| formula | symmetry | measured | method | remark | result |
|---|---|---|---|---|---|
| C5H14Cl4N3Sb | P-1, #2 | - | r2SCAN+rVV10 | - | ΔE_hull 162 meV atom⁻¹; cohesive energy of the solid 3.86 eV per atom; mass density 1.99 g cm⁻³; formation energy E_f calculated with spin–orbit coupling (SOC) -0.385 eV per atom |
| MnPaNpO6 | P21/c, #14 | - | r2SCAN+U | - | ΔE_hull 123 meV atom⁻¹; mass density 8.12 g cm⁻³ |
| Rb2ZnGeS4 | Fddd, #70 | - | r2SCAN+rVV10 | - | ΔE_hull 13 meV atom⁻¹; cohesive energy of the solid 3.54 eV per atom; mass density 3.30 g cm⁻³ |
| PbBiO2(NO3) | Cm | - | r2SCAN+rVV10 | - | ΔE_hull 0.0 meV atom⁻¹; cohesive energy of the solid 4.11 eV per atom; mass density 7.41 g cm⁻³; formation energy E_f calculated with spin–orbit coupling (SOC) -0.928 eV per atom |
| BaEr4Si5O17 | P21/m, #11 | - | DFT-r2SCAN | 4f levels left out | ΔE_hull 0.0 meV atom⁻¹; mass density 5.72 g cm⁻³ |
| SrI2·H2O | Pnma, #62 | formation enthalpy -212.2 kcal/mol for SrI2(H2O)1 (single crystal, 298 K) | DFT-r2SCAN | - | ΔE_hull 0.0 meV atom⁻¹; cohesive energy of the solid 3.51 eV per atom; mass density 4.18 g cm⁻³; formation energy E_f calculated with spin–orbit coupling (SOC) -1.531 eV per atom |
| C6H12CaO12S2 | P-1, #2 | - | r2SCAN+rVV10 | - | ΔE_hull 119 meV atom⁻¹; cohesive energy of the solid 4.57 eV per atom; mass density 1.86 g cm⁻³ |
| BaMoSbO6 | P312, #149 | - | r2SCAN+U | - | ΔE_hull 70 meV atom⁻¹; mass density 5.32 g cm⁻³; formation energy E_f calculated with spin–orbit coupling (SOC) -2.243 eV per atom |
| BaLa2S4 | I-42d, #122 | BaLa2S4 (Th3P4 type, I-43d): density 5.09 g/cm³ (X-ray density) | r2SCAN+rVV10 | - | ΔE_hull 0.0 meV atom⁻¹; cohesive energy of the solid 5.81 eV per atom; mass density 5.09 g cm⁻³ |
| Cs2Pr2NpSe6 | C2/m, #12 | - | r2SCAN+rVV10 | 4f levels left out | ΔE_hull 15 meV atom⁻¹; mass density 5.18 g cm⁻³; net magnetic moment excluding 4f moments 0.00 μB per formula unit |
| ScAlCl6 | C2, #5 | - | r2SCAN+rVV10 | - | ΔE_hull 12 meV atom⁻¹; cohesive energy of the solid 4.15 eV per atom; mass density 2.47 g cm⁻³ |
| Rb5AtCl4 | C2/m, #12 | - | r2SCAN+rVV10 | - | ΔE_hull 25 meV atom⁻¹; mass density 3.40 g cm⁻³; formation energy E_f calculated with spin–orbit coupling (SOC) -2.080 eV per atom |
| CsRb3Cd2Pb2 | Pm, #6 | - | DFT-r2SCAN | - | ΔE_hull 2 meV atom⁻¹; cohesive energy of the solid 1.60 eV per atom; mass density 4.81 g cm⁻³; formation energy E_f calculated with spin–orbit coupling (SOC) -0.281 eV per atom |
| BaLa2Se4 | I-42d, #122 | - | r2SCAN+rVV10 | - | ΔE_hull 0.0 meV atom⁻¹; cohesive energy of the solid 5.45 eV per atom; mass density 6.13 g cm⁻³ |
| Rb3YPu2S6 | C2/m, #12 | - | r2SCAN+rVV10 | - | ΔE_hull 0.0 meV atom⁻¹; cohesive energy of the solid 4.76 eV per atom; mass density 5.08 g cm⁻³; formation energy E_f calculated with spin–orbit coupling (SOC) -2.018 eV per atom |
| NpZrO3 | Pmc21 | - | r2SCAN+U | - | ΔE_hull 83 meV atom⁻¹; mass density 9.30 g cm⁻³ |
| C4H16B2N2 | P-1, #2 | - | r2SCAN+rVV10 | - | ΔE_hull 228 meV atom⁻¹; cohesive energy of the solid 3.99 eV per atom; mass density 1.04 g cm⁻³ |
| BaW2TeO9 | P21, #4 | - | DFT-r2SCAN | - | ΔE_hull 8 meV atom⁻¹; cohesive energy of the solid 5.81 eV per atom; mass density 7.02 g cm⁻³; formation energy E_f calculated with spin–orbit coupling (SOC) -2.268 eV per atom |
| LiAgS | Fddd, #70 | - | DFT-r2SCAN | - | ΔE_hull 0.0 meV atom⁻¹; cohesive energy of the solid 3.29 eV per atom; mass density 4.32 g cm⁻³ |
| Li6BrCl5 | C2/m, #12 | - | DFT-r2SCAN | - | ΔE_hull 7 meV atom⁻¹; cohesive energy of the solid 3.45 eV per atom; mass density 2.38 g cm⁻³ |
| Sr3AlAs3 | Cmce, #64 | Sr3AlAs3 (orthorhombic): density 4.29 g/cm³ (200 K, from X-ray cell) | r2SCAN+rVV10 | - | ΔE_hull 0.0 meV atom⁻¹; cohesive energy of the solid 3.96 eV per atom; mass density 4.29 g cm⁻³ |
| RbBaPuCl6 | P-31c, #163 | - | r2SCAN+rVV10 | - | ΔE_hull 101 meV atom⁻¹; cohesive energy of the solid 4.19 eV per atom; mass density 3.52 g cm⁻³; formation energy E_f calculated with spin–orbit coupling (SOC) -2.553 eV per atom |
| Ac2ReO6 | P21/c, #14 | - | DFT-r2SCAN | - | ΔE_hull 67 meV atom⁻¹; cohesive energy of the solid 6.41 eV per atom; mass density 8.44 g cm⁻³; formation energy E_f calculated with spin–orbit coupling (SOC) -2.889 eV per atom |
| Li4BiInO6 | C2 | - | DFT-r2SCAN | - | ΔE_hull 0.0 meV atom⁻¹; cohesive energy of the solid 4.10 eV per atom; mass density 5.91 g cm⁻³; formation energy E_f calculated with spin–orbit coupling (SOC) -1.730 eV per atom |